## K<sub>3</sub>NdSm<sub>2</sub>Te<sub>6</sub> (C2/m)
r2SCAN+rVV10 results
remark: 4f levels left out
calculated smallest direct band-gap energy E<sub>g</sub>,dir: 2.06 eV
calculated E<sub>g</sub>^SOC: 1.20 eV
calculated direct gap E<sub>g</sub>,dir with spin-orbit coupling included: 1.94 eV

## amorphous O<sub>60</sub>La<sub>40</sub>, ytterbium at the lanthanum position (Yb<sub>La</sub>), averaged over sites, Fermi level at the valence band maximum, referenced to fcc Yb and double-hcp La
DFT (r2SCAN) results
remark: the same calculation in HSE06 failed its lab check; a learned potential made the glass
formation energy E^f[X^q] at q = -1: 3.61 eV

## Sr<sub>2</sub>Mg<sub>2</sub>Au<sub>2</sub>SiGe<sub>3</sub> (C2)
AM05 results
remark: doubtful: it includes the strain energy of another functional's geometry
mixing enthalpy with respect to I-4m2 SrMgAuSi<sub>2</sub> and I-4m2 SrMgAuGe<sub>2</sub>: -1.119 meV/atom

## Cs6OTe2 (Fm-3m)
r2SCAN+rVV10 results
electric field gradient V<sub>zz</sub> at Cs: 3.35 ×10²¹ V/m²
Cs quadrupolar asymmetry parameter η<sub>Q</sub>: 0.00
modulus of the cesium nuclear quadrupole coupling e²Qq/h: 0.278 MHz
highest Cs NQR frequency: 0.060 MHz
electric field gradient V<sub>zz</sub> at O: 0.00 ×10²¹ V/m²
electric field gradient V<sub>zz</sub> at Te: 0.00 ×10²¹ V/m²